{"formula": "full-Heusler FeCo₂Si", "xc": "LDA", "cell volume V (16 atoms) [Å³]": 165.8}
{"formula": "lithium tetrafluoroaurate", "sg": "#15", "xc": "r2SCAN", "cell volume V [Å³]": 307.7, "number of formula units Z": 4, "volume per atom [Å³]": 12.82}
{"formula": "Ta₃TeI₄Br₃", "sg": "#156", "xc": "HSE06+D3", "cell volume V [Å³]": 309.0, "number of atoms in the cell": 11}
{"formula": "RbFeTi₃O₈", "sg": "#8", "xc": "r²SCAN+U", "cell volume V [Å³]": 310.7, "number of atoms in the cell": 26}
{"formula": "LiBeF3", "sg": "Ama2", "xc": "r²SCAN+rVV10", "cell volume V (20 atoms) [Å³]": 262.4}
{"formula": "Cu₄Ga₃AlTe₈", "sg": "#5", "xc": "r²SCAN+rVV10", "cell volume V [Å³]": 862.1, "number of formula units Z": 2}
{"formula": "Ti₅Nb₄", "sg": "#69", "xc": "r2SCAN", "cell volume V [Å³]": 628.4, "number of formula units Z": 4}
{"formula": "D03 Fe₃Ga", "xc": "SevenNet-0 (machine-learned potential)", "cell volume V (Z = 4) [Å³]": 191.9}
{"formula": "zinc", "sg": "#220", "xc": "LDA", "cell volume V (12 atoms) [Å³]": 171.9, "volume per atom [Å³]": 14.32}
{"formula": "WMn2Ge", "sg": "P4/mmm", "xc": "r2SCAN", "cell volume V [Å³]": 50.27, "number of atoms in the cell": 4}
{"formula": "CoAgCu₂Al₆", "sg": "#156", "xc": "SevenNet-l3i5 (machine-learned potential)", "cell volume V (Z = 1) [Å³]": 154.0, "volume per atom [Å³]": 15.40}
{"formula": "RbPt2Te3", "sg": "R-3m", "xc": "r²SCAN+rVV10", "cell volume V (hexagonal axes, Z = 6) [Å³]": 1103, "volume per atom [Å³]": 30.65}